DFT results

r2SCAN+U run on FeRhNbO6 in P4_2nm finished: electrons per atom (filled shells, O 2p) = 4.9, band centre from the valence band top (filled shells, O 2p) = -3.75 eV
r2SCAN meta-GGA run on MgCo2S4 in Fd-3m finished: vibrational free energy (50 K) = 52 meV/atom, vibrational free energy (100 K) = 50 meV/atom, vibrational free energy (200 K) = 41 meV/atom, vibrational free energy (298 K) = 23 meV/atom, vibrational free energy (600 K) = -71 meV/atom, vibrational free energy (1000 K) = -254 meV/atom
r2SCAN meta-GGA run on ScVRh2Sb2 in Pmn2_1 finished: elastic constant (C11) = 223 GPa, elastic constant (C12) = 96.7 GPa, elastic constant (C13) = 106 GPa, elastic constant (C22) = 218 GPa, elastic constant (C23) = 104 GPa, elastic constant (C33) = 216 GPa
DFT (PBEsol) run on K2Al2P2S in C2/m finished: static dielectric constant = 12
BEEF-vdW run on MgGa2GeN4 in I-42m, uniaxially strained by -0.5% along [001] finished: lowest optical phonon at the zone centre (negative if imaginary) = 192.2 cm⁻¹
r2SCAN meta-GGA run on Ba6Rh2Pd in P-31m finished: electrons outside the atoms per formula unit = 0.12
HSE06 hybrid DFT run on super-Cmcm InSb finished: calculated band gap with spin-orbit coupling = 0.00 eV; vs lab value: InSb (cubic, F-43m): band gap 0.18 eV (300 K)
r2SCAN meta-GGA run on FeB in I41/amd, (101) surface, ending in Fe over B and Fe finished: moment within spheres of topmost atoms (Fe) = 2.29 μB
HSE06 hybrid DFT run on C12H6Cl4 in C2/c finished: calculated least direct gap = 4.00 eV, calculated band gap with spin-orbit coupling = 4.00 eV
r2SCAN+rVV10 run on Y2C3(100) on BaCu2O2(001) finished: shortest distance across = 1.97 Å, interface dipole = 1.11 eV
r2SCAN+rVV10 run on BiSb3Te6 in R3m, neutral Te vacancy, site 3a at 0 0 0.41, Te-rich finished: formation energy = 1.6 eV
r2SCAN shifted to the HSE06 gap run on CuAl3P2Se2 in P-4m2 finished: calculated onset above band gap = 0.72 eV, onset of direct absorption at 10 per μm = 3.56 eV, direct absorption at 589 nm = 0.027 per μm, efficiency of an ideal solar cell 0.5 μm thick by direct absorption = 7.5 %
r2SCAN meta-GGA run on Sr2RhCu3As4 in P-4m2 finished: calculated band gap = 0.0 eV
r2SCAN+U run on AgFe(CO3)(SeO3) in R3 finished: formation energy = -1.2 eV/atom
WC run on K2RbTlCd2Si2S8 in P222 (remark: doubtful: it includes the strain energy of another functional's geometry) finished: formation energy = -0.9 eV/atom
r2SCAN+U+rVV10 and HSE06 run on RbVBr3 in P63/mmc finished: highest polar longitudinal frequency = 261 cm-1
r2SCAN+U run on LiVO2 in Cmc21 finished: net magnetic moment = 0.0 μB/atom
HSE06, with r2SCAN's spin-orbit correction run on CdGaAsS in Pmn2_1, wavelength: 530, thickness: 600, diameter: 10, bias: 0.5, gap: HSE06, bands: semilocal finished: calculated band gap in the photodiode = 1.53 eV
r2SCAN+U+rVV10 run on CsV3Br12 in R3c finished: field gradient Vzz (Cs) = 4.51 ×10²¹ V/m², field gradient's asymmetry (Cs) = 0.00, quadrupole coupling size (Cs) = 0.374 MHz, highest NQR line (Cs) = 0.080 MHz, field gradient Vzz (V) = -4.67 ×10²¹ V/m², field gradient's asymmetry (V) = 0.14
r2SCAN meta-GGA run on Ti4Rh3 in R-3 finished: calculated band gap = 0.0 eV
r2SCAN meta-GGA run on Ta4Co2C in Fd-3m finished: states at the Fermi level = 0.58 per eV per atom
OFR2 run on Nb2Mn in I4/mmm finished: volume = 15 Å³/atom
PBEsol+D3(BJ) run on C4H5F3O3 in P-1, at 6 GPa (remark: doubtful) finished: mean electron effective mass = 4.50 m_e
HSE06 hybrid DFT run on LiCaGaN2 in P2_1/c finished: calculated band gap = 3.5 eV